According to r2SCAN meta-GGA, ordered In0.5Al0.5N (I-42d) has a unit cell volume of 203.5 Å³ and a number of atoms in the cell of 16.
According to DFT (PBEsol), cubic CsGeCl3 (Pm-3m) has a volume of the conventional unit cell (5 atoms) of 140.8 Å³.
According to MACE-MPA-0 (machine-learned potential), GaInSc2O6 (R3) has a volume of the unit cell (hexagonal axes) of 353.2 Å³, a number of atoms in the cell of 30 and a volume per atom of 11.77 Å³.
According to r2SCAN+rVV10, C18H15N3O (P2_1) has a unit cell volume of 696.3 Å³ and a number of atoms in the cell of 74.
According to PBE+D3(BJ), Bi2SSeTe (P2/m) has a cell volume (Z = 2) of 289.8 Å³.
At the PET-OMat-S (machine-learned potential) level, ordered Sn0.125Si0.875 (Pm) shows a volume of the conventional unit cell (8 atoms) of 176.5 Å³ and a volume per atom of 22.06 Å³.
According to r2SCAN+rVV10, RuW2HfO8 (Cmm2) has a unit cell volume of 272.1 Å³ and a number of atoms in the cell of 24.
At the r2SCAN meta-GGA level, Ti2HfC3 (P-3m1) shows a unit cell volume of 65.64 Å³ and a number of atoms in the cell of 6.
According to r2SCAN meta-GGA, Zn16MgCa2 (R3m) has a conventional cell volume (hexagonal axes, 57 atoms) of 917.7 Å³ and a volume per atom of 16.10 Å³.
According to r2SCAN+rVV10, InP6N11 (C2/m) has a volume of the unit cell (36 atoms) of 377.6 Å³.
At the SevenNet-l3i5 (machine-learned potential) level, Pd2In2Ga (Cm) shows a unit cell volume of 197.9 Å³, a number of formula units Z of 2 and a volume per atom of 19.79 Å³.
At the r2SCAN+U level, TiVF6 (P312) shows a unit cell volume (8 atoms) of 98.64 Å³.